Formula	Method	Remark	Result
TeO2(110)/SrCl2(110) interface	r²SCAN+rVV10	-	interfacial work of separation 0.41 J/m^2; shortest nearest-neighbor distance across the interface 2.36 Å
ScAl3(100)/TiN(100) interface, coincidence cell 2	r²SCAN+rVV10	-	interfacial work of separation 2.43 J/m^2; shortest nearest-neighbor distance across the interface 1.97 Å; contact potential V_c 1.74 eV
PrN(100)/Si(110) interface, coincidence cell 4	r²SCAN+rVV10	-	interfacial work of separation 1.42 J/m^2; shortest nearest-neighbor distance across the interface 1.77 Å; dipole potential step across the interface -2.36 eV
Na2HgO2(001)/rhombohedral BaTiO3(11-20) interface	r²SCAN+rVV10	-	interfacial work of separation 0.495 J/m^2; shortest nearest-neighbor distance across the interface 2.20 Å; dipole potential step across the interface -1.31 eV
bilayer MnBi2Se4	r²SCAN+rVV10	this method failed a lab check: work of separation	work of adhesion 0.294 J/m^2
I41/a SrZnF4(112) on P41212 TeO2(110)	r²SCAN+rVV10	-	interfacial work of separation 0.615 J/m^2; shortest nearest-neighbor distance across the interface 1.96 Å; dipole potential step across the interface 0.605 eV
AlB2(10-11)/Sb2Te(0001) interface	r²SCAN+rVV10	-	interfacial work of separation 0.56 J/m^2; shortest nearest-neighbor distance across the interface 2.39 Å; contact potential V_c 0.14 eV
Re(0001)/Pd7Se2(100) interface	r²SCAN+rVV10	-	interfacial work of separation 3.36 J/m^2; shortest nearest-neighbor distance across the interface 2.61 Å; contact potential V_c 0.06 eV
ε-GaSe(0001)/MoSe2(0001) interface	r²SCAN+rVV10	-	interfacial work of separation 0.255 J/m^2; shortest nearest-neighbor distance across the interface 3.66 Å; dipole potential step across the interface -0.0339 eV
Ti(0001)/PtTe2(0001) interface	r²SCAN+rVV10	-	interfacial work of separation 2.28 J/m^2; shortest nearest-neighbor distance across the interface 2.65 Å; contact potential V_c 0.146 eV
SrNbO3(010)/fcc Co(100) interface	r²SCAN+rVV10	-	interfacial work of separation 2.57 J/m^2; shortest nearest-neighbor distance across the interface 2.24 Å; contact potential V_c -2.67 eV
Fm-3m Ag(110) on C2/c YNbO4(010)	r²SCAN+rVV10	this method failed a lab check: work of separation	interfacial work of separation 0.555 J/m^2
GaSb(110)/ferroelectric orthorhombic HfO2(110) interface	r²SCAN+rVV10	-	interfacial work of separation 0.67 J/m^2; shortest nearest-neighbor distance across the interface 1.85 Å; dipole potential step across the interface 1.91 eV
Ag(111)/SnO2(100) stack	r²SCAN+rVV10	this method failed a lab check: a work of adhesion's change between two substrates	interfacial work of separation 0.990 J/m^2; W_ad (capped at 2γ_metal) 0.991 J/m^2; Young contact angle θ_Y 102 deg
W2C(010)/RuAl(110) interface	r²SCAN+rVV10	-	interfacial work of separation 4.84 J/m^2; shortest nearest-neighbor distance across the interface 2.05 Å; contact potential V_c -0.156 eV
Ag(111)/NbSe2(0001) interface	r²SCAN+rVV10	-	interfacial work of separation 1.22 J/m^2; shortest nearest-neighbor distance across the interface 2.64 Å; contact potential V_c -1.29 eV
YOF(0001)/CaSb2O6(11-20) interface	r²SCAN+rVV10	-	interfacial work of separation 1.27 J/m^2; shortest nearest-neighbor distance across the interface 1.99 Å; dipole potential step across the interface -1.08 eV
Ca(001)/N-ended Ta2N(0001) stack	r²SCAN+rVV10	-	interfacial work of separation 2.17 J/m^2; W_ad (capped at 2γ_metal) 1.10 J/m^2; Young contact angle θ_Y 0 deg; film–substrate separation 1.67 Å
TaO2(100)/SrN6(011) interface	r²SCAN+rVV10	this method failed a lab check: work of separation	interfacial work of separation 0.839 J/m^2
ZnSiO3(110)/KF(100) interface	r²SCAN+rVV10	-	interfacial work of separation 0.53 J/m^2; shortest nearest-neighbor distance across the interface 1.93 Å; dipole potential step across the interface 2.48 eV
La2O2S(0001)/BaAl2O4(10-10) interface, coincidence cell 2	r²SCAN+rVV10	-	interfacial work of separation 1.72 J/m^2; shortest nearest-neighbor distance across the interface 1.79 Å; dipole potential step across the interface -1.26 eV
TiRe(111)/Ni(111) interface	r²SCAN+rVV10	-	interfacial work of separation 4.58 J/m^2; shortest nearest-neighbor distance across the interface 2.43 Å; contact potential V_c -0.53 eV
CsO(011)/CaCN2(11-20) interface	r²SCAN+rVV10	-	interfacial work of separation 0.42 J/m^2; shortest nearest-neighbor distance across the interface 2.30 Å; dipole potential step across the interface -1.34 eV
AlAsO4(01-12)/InNbO4(010) interface	r²SCAN+rVV10	-	interfacial work of separation 1.32 J/m^2; shortest nearest-neighbor distance across the interface 1.89 Å
Ta2Te3(20-1)/TiO2(112) [I41/amd] interface	r²SCAN+rVV10	this method failed a lab check: work of separation	interfacial work of separation 0.26 J/m^2
TiN(001)/TiSi(210) stack	r²SCAN+rVV10	-	interfacial work of separation 1.69 J/m^2; W_ad (capped at 2γ_metal) 1.69 J/m^2; Young contact angle θ_Y 93 deg; film–substrate separation 1.75 Å
Nb5Se4(110)/BaAl2Te4(100) interface	r²SCAN+rVV10	this method failed a lab check: work of separation	interfacial work of separation 0.43 J/m^2
P-3m1 SrMg2Sb2(0001) on R-3m RbTmS2(0001)	r²SCAN+rVV10	-	interfacial work of separation 0.18 J/m^2; shortest nearest-neighbor distance across the interface 3.66 Å; dipole potential step across the interface 0.84 eV
ZrSi(010)/bcc W(110) interface	r²SCAN+rVV10	-	interfacial work of separation 5.21 J/m^2; shortest nearest-neighbor distance across the interface 2.50 Å; contact potential V_c -0.417 eV
NiAl(111)/Mo2C(101) interface	r²SCAN+rVV10	-	interfacial work of separation 4.50 J/m^2; shortest nearest-neighbor distance across the interface 1.95 Å; contact potential V_c 0.37 eV
NbGa3(001)/Zn2SnO4(001) [spinel (100)] interface	r²SCAN+rVV10	this method failed a lab check: work of separation	interfacial work of separation 1.54 J/m^2
ScPt3(100)/In2Si2O7(110) interface	r²SCAN+rVV10	this method failed a lab check: work of separation	interfacial work of separation 2.36 J/m^2